Compound  Symmetry  Functional  Result
CuIn₂  C2/c  r2SCAN meta-GGA  E above hull 56 meV atom⁻¹; cohesive energy (E_coh) 2.92 eV/atom; density of states at the Fermi energy 0.34 per eV per atom; bare electronic specific heat coefficient γ 2.43 mJ/(mol K²); ρ 8.30 g/cm^3
TiPtZn  P-62m  r2SCAN meta-GGA  E above hull 34 meV atom⁻¹; cohesive energy (E_coh) 4.70 eV/atom; density of states at the Fermi energy 0.53 per eV per atom; bare electronic specific heat coefficient γ 3.78 mJ/(mol K²); ρ 11.39 g/cm^3; spin-orbit-corrected formation energy per atom -0.748 eV/atom
Ni₃Al₂  Fdd2  r2SCAN meta-GGA  E above hull 72 meV atom⁻¹; cohesive energy (E_coh) 4.74 eV/atom; density of states at the Fermi energy 0.51 per eV per atom; bare electronic specific heat coefficient γ 6.00 mJ/(mol K²); ρ 6.62 g/cm^3
Ba₄AgGe₃  Pmm2  r2SCAN meta-GGA  E above hull 66 meV atom⁻¹; cohesive energy (E_coh) 3.39 eV/atom; density of states at the Fermi energy 0.36 per eV per atom; bare electronic specific heat coefficient γ 6.80 mJ/(mol K²); ρ 5.28 g/cm^3
Mn₇PtN₂  P4/mmm  r2SCAN meta-GGA  E above hull 8 meV atom⁻¹; cohesive energy (E_coh) 4.27 eV/atom; density of states at the Fermi energy 0.50 per eV per atom; bare electronic specific heat coefficient γ 11.7 mJ/(mol K²); ρ 7.99 g/cm^3; spin-orbit-corrected formation energy per atom -0.475 eV/atom
CaCuSn₃  Cmmm  r2SCAN meta-GGA  E above hull 29 meV atom⁻¹; cohesive energy (E_coh) 3.46 eV/atom; density of states at the Fermi energy 0.30 per eV per atom; bare electronic specific heat coefficient γ 3.50 mJ/(mol K²); ρ 6.11 g/cm^3; spin-orbit-corrected formation energy per atom -0.304 eV/atom
Au₅Zn₂Al  Pbam  r2SCAN meta-GGA  E above hull 18 meV atom⁻¹; cohesive energy (E_coh) 3.19 eV/atom; density of states at the Fermi energy 0.24 per eV per atom; bare electronic specific heat coefficient γ 4.64 mJ/(mol K²); ρ 14.6 g/cm^3; spin-orbit-corrected formation energy per atom -0.239 eV/atom
K₂NaZnF₆  Fm-3m  r2SCAN meta-GGA  E above hull 0.0 meV atom⁻¹; cohesive energy (E_coh) 3.60 eV/atom; density of states at the Fermi energy 0.61 per eV per atom; bare electronic specific heat coefficient γ 14.5 mJ/(mol K²); ρ 3.32 g/cm^3
Ba₄RhO₆  I4/mmm  r2SCAN meta-GGA  E above hull 15 meV atom⁻¹; cohesive energy (E_coh) 5.16 eV/atom; density of states at the Fermi energy 0.24 per eV per atom; bare electronic specific heat coefficient γ 6.3 mJ/(mol K²); ρ 6.45 g/cm^3
NbRuIrPt  Pmmm  r2SCAN meta-GGA  E above hull 5 meV atom⁻¹; cohesive energy (E_coh) 6.97 eV/atom; density of states at the Fermi energy 0.38 per eV per atom; bare electronic specific heat coefficient γ 3.64 mJ/(mol K²); ρ 16.22 g/cm^3; spin-orbit-corrected formation energy per atom -0.580 eV/atom
CaSc₄Se₅  C2/m  r2SCAN meta-GGA  E above hull 46 meV atom⁻¹; cohesive energy (E_coh) 4.97 eV/atom; density of states at the Fermi energy 0.48 per eV per atom; bare electronic specific heat coefficient γ 11.3 mJ/(mol K²); ρ 4.78 g/cm^3
La5Ag3  P63/mcm  r2SCAN meta-GGA  E above hull 45 meV atom⁻¹; cohesive energy (E_coh) 3.69 eV/atom; density of states at the Fermi energy 1.15 per eV per atom; bare electronic specific heat coefficient γ 21.60 mJ/(mol K²); ρ 6.84 g/cm^3
RuIr₆Ga  P4/mmm  r2SCAN meta-GGA  E above hull 32 meV atom⁻¹; cohesive energy (E_coh) 6.60 eV/atom; density of states at the Fermi energy 0.56 per eV per atom; bare electronic specific heat coefficient γ 10.56 mJ/(mol K²); ρ 19.48 g/cm^3; spin-orbit-corrected formation energy per atom -0.108 eV/atom
PuScSn₆  P4/mmm  r2SCAN meta-GGA  E above hull 74 meV atom⁻¹; cohesive energy (E_coh) 3.67 eV/atom; density of states at the Fermi energy 0.66 per eV per atom; bare electronic specific heat coefficient γ 12.48 mJ/(mol K²); ρ 8.33 g/cm^3; spin-orbit-corrected formation energy per atom -0.304 eV/atom
Fe₂Pd₅Pt  Pbam  r2SCAN meta-GGA  E above hull 6 meV atom⁻¹; cohesive energy (E_coh) 4.62 eV/atom; density of states at the Fermi energy 0.51 per eV per atom; bare electronic specific heat coefficient γ 9.68 mJ/(mol K²); ρ 12.06 g/cm^3; spin-orbit-corrected formation energy per atom -0.179 eV/atom
Ba₃In₈Bi₃  Immm  r2SCAN+rVV10  E above hull 70 meV atom⁻¹; cohesive energy (E_coh) 3.02 eV/atom; density of states at the Fermi energy 0.32 per eV per atom; bare electronic specific heat coefficient γ 10.6 mJ/(mol K²); ρ 7.45 g/cm^3; spin-orbit-corrected formation energy per atom -0.492 eV/atom